Computed values

According to r²SCAN, Mg₅InGa (space group C2/c) has an energy above hull of 93 meV/atom, a cohesive energy of 2.01 eV/atom, a states at Fermi level of 0.33 per eV per atom, an unenhanced Sommerfeld coefficient of 5.46 mJ/(mol K²) and a density of 3.31 g/cm³.
At the r²SCAN level, BaRh(BO₃)₂ (space group R3̄) shows a vibrational entropy (50 K) of 16 J/(mol K), a vibrational entropy (100 K) of 50 J/(mol K), a vibrational entropy (200 K) of 118 J/(mol K), a vibrational entropy (298 K) of 175 J/(mol K), a vibrational entropy (600 K) of 308 J/(mol K) and a vibrational entropy (1000 K) of 423 J/(mol K).
According to r²SCAN, GaTi₈N₄ (space group I4/m) has an energy above hull of 49 meV/atom, a cohesive energy of 5.96 eV/atom, a states at Fermi level of 0.51 per eV per atom, an unenhanced Sommerfeld coefficient of 15.6 mJ/(mol K²) and a density of 5.20 g/cm³.
At the PBEsol+DMFT level, Cu₆Se₃SCl₄ (space group R3) shows an electronic heat capacity coefficient γ of 23.88 mJ/(mol K²).